First-principles data

Within PBEsol, Pd4Se (P-421c) (-2% biaxial strain in the (001) plane) is found to have a density of states within about 0.2 eV of the Fermi level of 0.442 states/eV per atom, an energy relative to the unstrained cell of 5.670 meV/atom and a mean in-plane stress, positive in tension of -2.794 GPa.
Lu$_{2}$Sn (P6$_{3}$/mmc, #194) was studied in LDA, where its density of states within about 0.2 eV of the Fermi level equals 1.270 states/eV per atom.
VRuPtAu (Pmmm, #47) was studied in LDA, where its density of states within about 0.2 eV of the Fermi level equals 1.060 states/eV per atom, its mean Fermi velocity equals 2.531 10⁵ m/s, its spin polarisation near the Fermi level equals 45.55 % and its largest spin moment on one atom equals 0.703 μB.
bcc Cr (+1% biaxial strain in the (001) plane, other dimensions held) was studied in OFR2, where its density of states within about 0.2 eV of the Fermi level equals 0.667 states/eV per atom, its mean Fermi velocity equals 5.331 10⁵ m/s, its energy relative to the unstrained cell equals 4.624 meV/atom and its mean in-plane stress, positive in tension equals 6.651 GPa.
Within PBEsol, a (010) film of TiRh2 (about 12 Å thick, with Mn for the outermost Ti) is found to have a density of states within about 0.2 eV of the Fermi level of 1.146 states/eV per atom, a spin polarisation near the Fermi level of 12.76 % and a largest spin moment on one atom of 3.696 μB.
Sc2ZrPd3 (P4/mmm) was studied in HSEsol, where its density of states within about 0.2 eV of the Fermi level equals 0.669 states/eV per atom.
Within r2SCAN, Ba$_{2}$Pd$_{6}$GaAs (R$\bar{3}$m, #166) (-0.5% uniaxial strain along [0001]) (remark: doubtful: the average over energy may be far from the value at the Fermi level itself, and can even change the other way) is found to have a density of states within about 0.2 eV of the Fermi level of 0.287 states/eV per atom.
Sc$_{5}$Co$_{4}$Ni (P4/mmm, #123) was studied in HSE06, where its density of states within about 0.2 eV of the Fermi level equals 0.336 states/eV per atom, its spin polarisation near the Fermi level equals 14.43 % and its largest spin moment on one atom equals 1.494 μB.